Computed values

- Sr2ZnAsP in Cmc2_1: r2SCAN+rVV10 root-mean-square displacement of arsenic atoms along a at 298 K 0.084 angstrom, r.m.s. amplitude of vibration of arsenic parallel to the b axis at 298 K 0.094 angstrom, u_rms of As along c at 298 K 0.117 angstrom, root-mean-square displacement of phosphorus atoms along a at 298 K 0.085 angstrom, r.m.s. amplitude of vibration of phosphorus parallel to the b axis at 298 K 0.112 angstrom, u_rms of P along c at 298 K 0.091 angstrom
- Y(ClO4)3 in P6_3/m: r²SCAN u_rms of Y along c at 298 K 0.092 angstrom, rms displacement of Y perpendicular to c at 298 K 0.124 angstrom, u_rms of Cl along c at 298 K 0.123 angstrom, rms displacement of Cl perpendicular to c at 298 K 0.120 angstrom, u_rms of O along c at 298 K 0.170 angstrom, rms displacement of O perpendicular to c at 298 K 0.161 angstrom
- VTe2 in C2/m: r2SCAN+rVV10 root-mean-square displacement of vanadium atoms along a at 298 K 0.135 angstrom, r.m.s. amplitude of vibration of vanadium parallel to the b axis at 298 K 0.113 angstrom, u_rms of V along c at 298 K 0.100 angstrom, root-mean-square displacement of tellurium atoms along a at 298 K 0.093 angstrom, r.m.s. amplitude of vibration of tellurium parallel to the b axis at 298 K 0.093 angstrom, u_rms of Te along c at 298 K 0.109 angstrom
- CsI2Br in Pnma: r2SCAN+rVV10 root-mean-square displacement of cesium atoms along a at 298 K 0.190 angstrom, r.m.s. amplitude of vibration of cesium parallel to the b axis at 298 K 0.173 angstrom, u_rms of Cs along c at 298 K 0.211 angstrom, root-mean-square displacement of iodine atoms along a at 298 K 0.187 angstrom, r.m.s. amplitude of vibration of iodine parallel to the b axis at 298 K 0.174 angstrom, u_rms of I along c at 298 K 0.183 angstrom